Simulation summary

TiBe [Pm$\bar{3}$m, No. 221] by PBEsol -> M$_{tot}$ per f.u. 0.00 Bohr magnetons
V$_{4}$Fe$_{3}$Ru [P4/mmm, No. 123] by r2SCAN -> magnetic moment 3.25 μB/formula unit
MgCrBO$_{4}$ [Ccc2, No. 37] by r2SCAN -> magnetic moment per formula unit 0.00 μB
Fe$_{2}$CoAu [Pmmm, No. 47] by PBE (remark: another spin order may be lower) -> net moment per formula unit 7.02 μB
MnNiAlSi [F-43m] by PBE -> net magnetic moment 0.29 μB per formula unit
Hf$_{2}$S$_{5}$ [P2$_{1}$/m, No. 11] by r2SCAN+rVV10 -> magnetic moment 0.00 μB/formula unit
FeNbO2F4 [P3m1] by r2SCAN+U+rVV10 -> total magnetic moment 0.00 μB/formula unit
Li$_{5}$Mg$_{2}$Ag$_{5}$ [C2/m, No. 12] by r2SCAN -> total spin moment per formula unit 0.00 μB
FeCo4PtNi6 [Immm] by r2SCAN (remark: another spin order may be lower) -> total spin moment 15.42 μB per formula unit
ReFePtNi [Pmmm, No. 47] by PBEsol (remark: not the ground state) -> total magnetic moment per formula unit 2.35 μB
Na$_{4}$Ag$_{2}$Co$_{3}$O$_{6}$ [C2/c, No. 15] by PBE+U (remark: another spin order may be lower) -> total spin moment 3.0 μB per formula unit
LiZr$_{8}$CoPd$_{8}$Pb$_{8}$ [F$\bar{4}$3m, No. 216] by r2SCAN (remark: the magnetic order is undecided) -> net moment 1.99 μB/formula unit